DFT results

Y$_{2}$CuAu$_{3}$Al$_{4}$ [No. 115]
functional: r²SCAN
electrons per atom (filled shells, Y 4d): 2.1
band centre from the Fermi level (filled shells, Y 4d): -2.24 eV
electrons per atom (filled shells, Cu 3d): 9.7
band centre from the Fermi level (filled shells, Cu 3d): -3.26 eV
electrons per atom (filled shells, Au 5d): 9.5
band centre from the Fermi level (filled shells, Au 5d): -5.76 eV

InGaBr$_{3}$ [No. 14]
functional: r2SCAN+rVV10
electrons per atom (filled shells, In 5s): 1.9
band centre from the valence band top (filled shells, In 5s): -2.27 eV
electrons per atom (filled shells, In 5p): 0.8
electrons per atom (filled shells, Ga 4s): 1.1
band centre from the valence band top (filled shells, Ga 4s): -6.53 eV
electrons per atom (filled shells, Ga 4p): 1.7

CrRhTaO$_{6}$ [No. 102]
functional: r2SCAN+U
electrons per atom (filled shells, O 2p): 4.9
band centre from the Fermi level (filled shells, O 2p): -4.15 eV

Ti$_{3}$PdN [No. 140]
functional: r²SCAN
electrons per atom (filled shells, Ti 3d): 2.7
band centre from the Fermi level (filled shells, Ti 3d): -2.19 eV
electrons per atom (filled shells, Pd 4d): 9.1
band centre from the Fermi level (filled shells, Pd 4d): -3.82 eV
electrons per atom (filled shells, N 2p): 4.2
band centre from the Fermi level (filled shells, N 2p): -5.52 eV

CeMo$_{2}$SbO$_{9}$ [No. 15]
functional: r2SCAN+U
electrons per atom (filled shells, Sb 5s): 1.5
band centre from the valence band top (filled shells, Sb 5s): -7.93 eV
electrons per atom (filled shells, Sb 5p): 1.5
band centre from the valence band top (filled shells, Sb 5p): -5.41 eV
electrons per atom (filled shells, O 2p): 4.8
band centre from the valence band top (filled shells, O 2p): -4.81 eV

Ca$_{3}$Pt$_{7}$B$_{2}$ [No. 166]
functional: r²SCAN
electrons per atom (filled shells, Pt 5d): 9.0
band centre from the Fermi level (filled shells, Pt 5d): -3.63 eV
electrons per atom (filled shells, B 2p): 2.6
band centre from the Fermi level (filled shells, B 2p): -5.35 eV

La6Ir3Au [P21/m]
functional: r²SCAN
electrons per atom (filled shells, Au 5d): 9.6
band centre from the Fermi level (filled shells, Au 5d): -4.88 eV

MgIn$_{14}$Sn [No. 38]
functional: r²SCAN
electrons per atom (filled shells, In 5s): 1.3
band centre from the Fermi level (filled shells, In 5s): -4.51 eV
electrons per atom (filled shells, In 5p): 1.8
band centre from the Fermi level (filled shells, In 5p): -3.62 eV
electrons per atom (filled shells, Sn 5s): 1.6
band centre from the Fermi level (filled shells, Sn 5s): -6.54 eV